Simulation summary

Crystal & Functional & Remark & Result \\
\hline
LuMg (100) [Pm$\bar{3}$m]/Ga$_2$AsP (001) [P$\bar{4}$m2] [zincblende (100)] junction & r2SCAN+rVV10 & this method failed a lab check: work of separation & ideal work of separation 2.91 J/m2 \\
Fe$_2$B (101) [I4/mcm]/FeSn (20$\bar{2}$1) [P6/mmm] junction & r2SCAN+rVV10 & - & ideal work of separation 3.04 J/m2; shortest interfacial contact distance 2.15 angstrom; Φ(Fe$_2$B) − Φ(FeSn) -0.06 eV \\
KAgO (110) [I4/mmm]/Ge$_2$As$_2$Te$_5$ (0001) [P$\bar{3}$m1] junction & r2SCAN+rVV10 & - & ideal work of separation 0.33 J/m2; shortest interfacial contact distance 3.43 angstrom; dipole-induced potential shift at the interface -0.97 eV \\
In (101) [I4/mmm]/ZrTe$_3$ (101) [P2$_1$/m] junction, coincidence cell 3 & r2SCAN+rVV10 & - & ideal work of separation 0.720 J/m2; shortest interfacial contact distance 2.92 angstrom; Φ(In) − Φ(ZrTe$_3$) -0.729 eV \\
SnSe$_2$ (0001) [P$\bar{3}$m1]/MoSe$_2$ (0001) [P6$_3$/mmc] junction & r2SCAN+rVV10 & - & ideal work of separation 0.274 J/m2; shortest interfacial contact distance 3.60 angstrom; dipole-induced potential shift at the interface 0.171 eV \\
Pd (100) [Fm$\bar{3}$m]/MgSiAs$_2$ (110) [I$\bar{4}$2d] junction & r2SCAN+rVV10 & this method failed a lab check: work of separation & ideal work of separation 3.12 J/m2 \\
BeO (11$\bar{2}$0) [P6$_3$mc]/SiO$_2$ (01$\bar{1}$1) [P3$_2$21] junction & r2SCAN+rVV10 & - & ideal work of separation 0.907 J/m2; shortest interfacial contact distance 1.48 angstrom; dipole-induced potential shift at the interface -0.967 eV \\
Ni (111)/LaInO$_3$ (001) (orthorhombic perovskite structure) interface & r2SCAN+rVV10 & this method failed a lab check: a work of adhesion's change between two substrates & ideal work of separation 1.84 J/m2; min(W$_{sep}$, 2γ_metal) 1.84 J/m2; contact angle 105 degrees \\
K (110)/Si-terminated La$_2$SiO$_5$ (010) (X1 oxyorthosilicate structure) interface & r2SCAN+rVV10 & this method failed a lab check: a work of adhesion's change between two substrates & ideal work of separation 0.53 J/m2; min(W$_{sep}$, 2γ_metal) 0.26 J/m2; contact angle 0 degrees \\
CaF$_2$ (111) [Fm$\bar{3}$m]/PrNbO$_4$ (110) [C2/c] junction, coincidence cell 2 & r2SCAN+rVV10 & - & ideal work of separation 0.734 J/m2; shortest interfacial contact distance 2.39 angstrom; dipole-induced potential shift at the interface 0.622 eV \\
V$_3$B$_4$ (001) [Immm]/W$_2$B (101) [I4/mcm] junction, coincidence cell 2 & r2SCAN+rVV10 & - & ideal work of separation 5.17 J/m2; shortest interfacial contact distance 1.91 angstrom; Φ(V$_3$B$_4$) − Φ(W$_2$B) -0.362 eV \\
ZnGeO$_3$ (0001) [R$\bar{3}$]/InP (111)B [F$\bar{4}$3m] junction & r2SCAN+rVV10 & - & ideal work of separation 1.25 J/m2; shortest interfacial contact distance 2.06 angstrom; dipole-induced potential shift at the interface 0.294 eV \\
Cd(0001) on BN(0001) (layered boron nitride structure) & r2SCAN+rVV10 & this method failed its lab check & ideal work of separation 0.37 J/m2; min(W$_{sep}$, 2γ_metal) 0.37 J/m2; contact angle 101 degrees \\
Ca$_4$As$_2$O (001) [I4/mmm]/InP (110) [F$\bar{4}$3m] junction & r2SCAN+rVV10 & - & ideal work of separation 0.631 J/m2; shortest interfacial contact distance 2.71 angstrom; dipole-induced potential shift at the interface -1.43 eV \\
Nb$_2$Se$_3$ (10$\bar{1}$) [P2$_1$/m]/BaSe (100) [Fm$\bar{3}$m] junction & r2SCAN+rVV10 & this method failed a lab check: work of separation & ideal work of separation 0.45 J/m2 \\
CdCN$_2$ (01$\bar{1}$2) [R$\bar{3}$m]/GeO$_2$ (110) [P4$_2$/mnm] junction & r2SCAN+rVV10 & - & ideal work of separation 0.95 J/m2; shortest interfacial contact distance 2.04 angstrom; dipole-induced potential shift at the interface -2.26 eV \\
Tl (0001)/Mo$_2$N (101) (anti-anatase structure) interface & r2SCAN+rVV10 & - & ideal work of separation 1.63 J/m2; min(W$_{sep}$, 2γ_metal) 0.94 J/m2; contact angle 0 degrees; interfacial separation 2.09 angstrom \\
Mg (0001) [P6$_3$/mmc]/CaMg$_2$Bi$_2$ (0001) [P$\bar{3}$m1] junction & r2SCAN+rVV10 & this method failed a lab check: work of separation & ideal work of separation 0.698 J/m2 \\
Ta$_2$O$_5$ (110) [C2/c]/MgGeAs$_2$ (101) [I$\bar{4}$2d] junction & r2SCAN+rVV10 & - & ideal work of separation 1.28 J/m2; shortest interfacial contact distance 1.97 angstrom; dipole-induced potential shift at the interface -0.73 eV \\
PdTe$_2$ (0001) [P$\bar{3}$m1]/Ir (111) [Fm$\bar{3}$m] junction & r2SCAN+rVV10 & - & ideal work of separation 2.31 J/m2; shortest interfacial contact distance 2.58 angstrom; Φ(PdTe$_2$) − Φ(Ir) -0.742 eV \\
Pm-3m VTc(100) on I-4 Ni3P(110) & r2SCAN+rVV10 & - & ideal work of separation 4.81 J/m2; shortest interfacial contact distance 2.32 angstrom; Φ(VTc) − Φ(Ni$_3$P) -0.87 eV \\
Fm-3m Au(110) on Fd-3m Y2Ti2O7(110) & r2SCAN+rVV10 & this method failed a lab check: work of separation & ideal work of separation 0.686 J/m2 \\
ZnGeAs$_2$ (110) [I$\bar{4}$2d]/AlInAs$_2$ (112) [P$\bar{4}$m2] [zincblende (110)] junction, coincidence cell 2 & r2SCAN+rVV10 & - & work of separation W$_{sep}$ 1.58 J/m2; shortest interfacial contact distance 2.43 angstrom; dipole-induced energy shift at the interface 0.18 eV \\
P21/c NdSe2(100) on F-43m CdSe(110) & r2SCAN+rVV10 & - & ideal work of separation 0.69 J/m2; shortest interfacial contact distance 2.72 angstrom; dipole-induced potential shift at the interface -0.09 eV \\
Sb$_2$Te (0001) [P$\bar{3}$m1]/BaAg$_5$ (0001) [P6/mmm] junction & r2SCAN+rVV10 & - & ideal work of separation 0.996 J/m2; shortest interfacial contact distance 2.74 angstrom; Φ(Sb$_2$Te) − Φ(BaAg$_5$) 0.412 eV \\
Fm-3m ThP(100) on Fm-3m TaN(100) & r2SCAN+rVV10 & - & ideal work of separation 1.53 J/m2; shortest interfacial contact distance 2.54 angstrom; Φ(ThP) − Φ(TaN) -0.284 eV \\
Ti (10$\bar{1}$0) [P6$_3$/mmc]/NbC (100) [Fm$\bar{3}$m] junction & r2SCAN+rVV10 & - & ideal work of separation 3.63 J/m2; shortest interfacial contact distance 2.08 angstrom; Φ(Ti) − Φ(NbC) 0.281 eV \\
PbSe (111) [Fm$\bar{3}$m]/SrH$_2$ (001) [Pnma] junction & r2SCAN+rVV10 & - & ideal work of separation 0.44 J/m2; shortest interfacial contact distance 2.17 angstrom; dipole-induced potential shift at the interface 0.99 eV \\
Rb$_2$Te (110) [Fm$\bar{3}$m]/RbBr (110) [Fm$\bar{3}$m] junction & r2SCAN+rVV10 & - & ideal work of separation 0.27 J/m2; shortest interfacial contact distance 3.36 angstrom; dipole-induced potential shift at the interface 0.06 eV \\
RuSe$_2$ (100) [Pa$\bar{3}$]/BiInO$_3$ (110) [Pna2$_1$] junction & r2SCAN+rVV10 & - & ideal work of separation 0.61 J/m2; shortest interfacial contact distance 2.49 angstrom; dipole-induced potential shift at the interface 0.67 eV \\
Tl (0001)/OsB$_2$ (210) (ruthenium diboride structure) interface & r2SCAN+rVV10 & - & ideal work of separation 1.51 J/m2; min(W$_{sep}$, 2γ_metal) 0.94 J/m2; contact angle 0 degrees; interfacial separation 1.77 angstrom \\
Pnma LaAsTe(001) on Fm-3m BaO(100) & r2SCAN+rVV10 & - & ideal work of separation 0.98 J/m2; shortest interfacial contact distance 2.13 angstrom; dipole-induced potential shift at the interface 2.26 eV \\